DFT results

## V₁₂WSn₃ [Pmmm, no. 47]
DFT-r2SCAN results
bare plasma frequency ω_pl: 1.87 eV
root-mean-square Fermi velocity: 1.36 ×10⁵ m/s
resistivity–mean free path product (ρλ): 20.8 ×10⁻¹⁶ Ω m²
ω_p,min: 1.75 eV
maximum Drude plasma frequency: 1.98 eV
resistivity–mean free path product along the best axis: 18.9 ×10⁻¹⁶ Ω m²

## Lu₂Ir₃Si₅ [Ibam, no. 72]
DFT-r2SCAN results
bare plasma frequency ω_pl: 2.58 eV
root-mean-square Fermi velocity: 3.69 ×10⁵ m/s
resistivity–mean free path product (ρλ): 29.3 ×10⁻¹⁶ Ω m²
ω_p,min: 2.35 eV
maximum Drude plasma frequency: 2.94 eV
resistivity–mean free path product along the best axis: 24.3 ×10⁻¹⁶ Ω m²

## YSc₂ZnO [P4/mmm, no. 123]
DFT-r2SCAN results
bare plasma frequency ω_pl: 3.00 eV
root-mean-square Fermi velocity: 3.83 ×10⁵ m/s
resistivity–mean free path product (ρλ): 20.8 ×10⁻¹⁶ Ω m²
ω_p,min: 2.97 eV
maximum Drude plasma frequency: 3.07 eV
resistivity–mean free path product along the best axis: 20.6 ×10⁻¹⁶ Ω m²

## PuMoB4 [Pbam]
DFT-r2SCAN results
bare plasma frequency ω_pl: 1.10 eV
root-mean-square Fermi velocity: 1.04 ×10⁵ m/s
resistivity–mean free path product (ρλ): 49.0 ×10⁻¹⁶ Ω m²
ω_p,min: 0.40 eV
maximum Drude plasma frequency: 1.53 eV
resistivity–mean free path product along the best axis: 27.1 ×10⁻¹⁶ Ω m²

## La₈Ir₅Pt [I4̄, no. 82]
DFT-r2SCAN results
bare plasma frequency ω_pl: 2.68 eV
root-mean-square Fermi velocity: 4.12 ×10⁵ m/s
resistivity–mean free path product (ρλ): 29.7 ×10⁻¹⁶ Ω m²
ω_p,min: 2.62 eV
maximum Drude plasma frequency: 2.71 eV
resistivity–mean free path product along the best axis: 29.1 ×10⁻¹⁶ Ω m²

## Ru2WGa [Fm-3m]
DFT-r2SCAN results
bare plasma frequency ω_pl: 3.82 eV
root-mean-square Fermi velocity: 2.83 ×10⁵ m/s
resistivity–mean free path product (ρλ): 10.9 ×10⁻¹⁶ Ω m²
transport spin polarization: 31 %

## Y₆Pd₁₃Ga₄ [Im3̄m, no. 229]
DFT-r2SCAN results
bare plasma frequency ω_pl: 2.84 eV
root-mean-square Fermi velocity: 3.70 ×10⁵ m/s
resistivity–mean free path product (ρλ): 25.3 ×10⁻¹⁶ Ω m²

## YSc₂Zr₃N₆ [C2/m, no. 12]
DFT-r2SCAN results
bare plasma frequency ω_pl: 5.89 eV
root-mean-square Fermi velocity: 8.18 ×10⁵ m/s
resistivity–mean free path product (ρλ): 12.1 ×10⁻¹⁶ Ω m²
ω_p,min: 5.79 eV
maximum Drude plasma frequency: 5.96 eV
resistivity–mean free path product along the best axis: 11.7 ×10⁻¹⁶ Ω m²

## La₂Pd₃Al₄Sn [P4̄m2, no. 115]
DFT-r2SCAN results
bare plasma frequency ω_pl: 3.83 eV
root-mean-square Fermi velocity: 4.41 ×10⁵ m/s
resistivity–mean free path product (ρλ): 16.1 ×10⁻¹⁶ Ω m²
ω_p,min: 2.25 eV
maximum Drude plasma frequency: 4.42 eV
resistivity–mean free path product along the best axis: 12.4 ×10⁻¹⁶ Ω m²

## V₃Al₂N [P4₁32, no. 213]
DFT-r2SCAN results
bare plasma frequency ω_pl: 1.47 eV
root-mean-square Fermi velocity: 1.66 ×10⁵ m/s
resistivity–mean free path product (ρλ): 40.9 ×10⁻¹⁶ Ω m²

## Rb₃AgU₂Se₆ [C2/m, no. 12]
r2SCAN+rVV10 results
bare plasma frequency ω_pl: 0.37 eV
root-mean-square Fermi velocity: 1.11 ×10⁵ m/s
resistivity–mean free path product (ρλ): 438 ×10⁻¹⁶ Ω m²
ω_p,min: 0.05 eV
maximum Drude plasma frequency: 0.51 eV
resistivity–mean free path product along the best axis: 233 ×10⁻¹⁶ Ω m²

## BaLaAgSi₃ [Fmmm, no. 69]
DFT-r2SCAN results
bare plasma frequency ω_pl: 2.37 eV
root-mean-square Fermi velocity: 3.10 ×10⁵ m/s
resistivity–mean free path product (ρλ): 29.8 ×10⁻¹⁶ Ω m²
ω_p,min: 1.80 eV
maximum Drude plasma frequency: 2.66 eV
resistivity–mean free path product along the best axis: 24.2 ×10⁻¹⁶ Ω m²